{"compound": "potassium chromite", "space_group": "R-3m", "method": "DFT-r2SCAN", "remark": "not the ground state", "unit-cell volume (hexagonal axes) [Å³]": 144.7, "number of atoms in the cell": 12, "volume per atom [Å³]": 12.06}
{"compound": "WMo3Se8", "space_group": "P-6m2", "method": "rVV10", "unit-cell volume (12 atoms) [Å³]": 256.2}
{"compound": "Sc3LaAl8", "space_group": "P3m1", "method": "DFT-PBEsol", "unit-cell volume [Å³]": 226.8, "number of formula units Z": 1}
{"compound": "In3BAs4", "space_group": "Cm", "method": "SevenNet-l3i5+D3(BJ) (machine-learned potential)", "unit-cell volume [Å³]": 383.3, "number of formula units Z": 2}
{"compound": "AuAgBr6", "space_group": "R-3", "method": "BEEF-vdW", "unit-cell volume (hexagonal axes) [Å³]": 748.8, "number of atoms in the cell": 24}
{"compound": "(NH4)2SeBr6", "space_group": "Fm-3m", "method": "r2SCAN+rVV10", "unit-cell volume (68 atoms) [Å³]": 1124}
{"compound": "Tl2SBr6", "space_group": "Fm-3m", "method": "DFT-r2SCAN", "unit-cell volume (36 atoms) [Å³]": 1094}
{"compound": "PdCu4Zn5", "space_group": "P4/mmm", "method": "MACE-MPA-0 (machine-learned potential)", "unit-cell volume [Å³]": 133.3, "number of atoms in the cell": 10, "volume per atom [Å³]": 13.33}
{"compound": "Ca3Au2Zn2P4", "space_group": "P-3m1", "method": "DFT-r2SCAN", "unit-cell volume [Å³]": 222.3, "number of atoms in the cell": 11, "volume per atom [Å³]": 20.21}
{"compound": "lead zirconate", "space_group": "R-3", "method": "DFT-r2SCAN", "unit-cell volume (hexagonal axes, 30 atoms) [Å³]": 517.3}
{"compound": "CsRbIn2BrCl5", "space_group": "Imm2", "method": "DFT-PBEsol", "unit-cell volume [Å³]": 656.3, "number of atoms in the cell": 20}
{"compound": "V3NiSb5", "space_group": "C2/m", "method": "r2SCAN+rVV10", "unit-cell volume (36 atoms) [Å³]": 728.6}